Computed values

DFT (r2SCAN) gives Co2PdSe4 (C2/m) a cell volume V of 248.1 Å³, a number of atoms in the cell of 14 and a volume per atom of 17.72 Å³. DFT (r2SCAN) predicts that AgSn2Sb3 (Immm) has a cell volume V (Z = 2) of 324.1 Å³. DFT (r2SCAN) gives Ta3W (P4/mmm) a cell volume V of 69.78 Å³ and a number of atoms in the cell of 4. DFT-PBEsol predicts that h-TiAl2 has a cell volume V (12 atoms) of 186.7 Å³ and a volume per atom of 15.56 Å³. PET-OMAD-S (machine-learned potential) gives Zn2GaPN4 (I-4) a cell volume V of 169.4 Å³, a number of atoms in the cell of 16 and a volume per atom of 10.59 Å³. DFT (r2SCAN) gives 2H-YCuO2 (P6_3/mmc) a cell volume V of 122.5 Å³, a number of formula units Z of 2 and a volume per atom of 15.31 Å³. hybrid DFT (HSE06) gives In2Ge2Ga2Te3Se3 (Amm2) a cell volume V of 613.8 Å³, a number of formula units Z of 2 and a volume per atom of 25.58 Å³. r²SCANh predicts that ZnBeS2 (R3m) has a cell volume V (hexagonal axes, Z = 3) of 203.8 Å³. DFT (r2SCAN) predicts that TaNb6In (Pm-3) has a cell volume V of 148.0 Å³ and a number of atoms in the cell of 8. DFT-PBEsol predicts that HfRuRhIn (P4_2/mmc) has a cell volume V of 129.7 Å³ and a number of formula units Z of 2. DFT (r2SCAN) predicts that CaPt4Tl (F-43m) has a cell volume V of 445.9 Å³ and a number of atoms in the cell of 24. DFT (LDA) predicts that Mg3Y2Sc (P4/mmm) has a cell volume V of 145.2 Å³, a number of formula units Z of 1 and a volume per atom of 24.20 Å³. DFT (r2SCAN) gives Mn3CoB2 (Fmm2) a cell volume V (24 atoms) of 221.2 Å³. SevenNet-0 (machine-learned potential) gives Sn2Sb2Se2Te3 (Cm) a cell volume V (Z = 2) of 595.2 Å³. r²SCAN+U+rVV10 predicts that ZrV2O6 (Pbca) has a cell volume V (72 atoms) of 936.7 Å³ and a volume per atom of 13.01 Å³. r²SCAN+U predicts that Au5VO4 (P-1) has a cell volume V (20 atoms) of 334.2 Å³. PET-OMATPES (a learned potential that was trained on r²SCAN), at its own relaxed structure and not DFT's predicts that scheelite SrWO4 (I41/a) has a cell volume V (24 atoms) of 353.8 Å³ and a volume per atom of 14.74 Å³. hybrid DFT (HSE06) predicts that Sr2Ag3Al (Cm) has a cell volume V of 313.6 Å³ and a number of atoms in the cell of 12. DFT-PBEsol predicts that Na2CrOCl5 (Cm) has a cell volume V of 423.7 Å³, a number of atoms in the cell of 18 and a volume per atom of 23.54 Å³. AM05 predicts that Sc7In (Fm-3m) has a cell volume V (32 atoms) of 746.9 Å³ and a volume per atom of 23.34 Å³. PET-MAD-S 1.6+D3(BJ) (machine-learned potential) gives C12H4F4Br2O2 (P-1) a cell volume V (24 atoms) of 310.4 Å³. r²SCAN+rVV10 predicts that LuVBi2 (P3m1) has a cell volume V (80 atoms) of 2146 Å³. MS-PBEl gives MgMoRu2 (P4/mmm) a cell volume V (4 atoms) of 59.56 Å³. DFT (r2SCAN) predicts that Rh2Pd (I4/mmm) has a cell volume V of 84.81 Å³ and a number of atoms in the cell of 6. DFT (r2SCAN) gives W2Ru5Ni (Amm2) a cell volume V of 218.8 Å³ and a number of atoms in the cell of 16. DFT (r2SCAN) gives SrB2Se2S2 (Cc) a cell volume V of 2029 Å³ and a number of formula units Z of 12. DFT (r2SCAN) predicts that Cd4HgSe2Te3 (R3m) has a cell volume V (hexagonal axes) of 981.9 Å³ and a number of formula units Z of 3. HSE12s predicts that HfFeNi4 (R3m) (remark: doubtful: the cell isn't fully relaxed) has a cell volume V (hexagonal axes, Z = 3) of 243.7 Å³ and a volume per atom of 13.54 Å³. r²SCAN+rVV10 gives TlSn2Br5 (I4/mcm) a cell volume V (Z = 4) of 979.5 Å³ and a volume per atom of 30.61 Å³. DFT (r2SCAN) predicts that AgThPa2N5 (R3m) has a cell volume V (hexagonal axes) of 444.1 Å³ and a number of formula units Z of 3. PET-OMAD-S (machine-learned potential) predicts that Sc6In2O (Fm-3m) has a cell volume V of 700.1 Å³ and a number of formula units Z of 4. r²SCAN+D3(BJ) predicts that Li2H6SO3 (Amm2) has a cell volume V (24 atoms) of 210.0 Å³.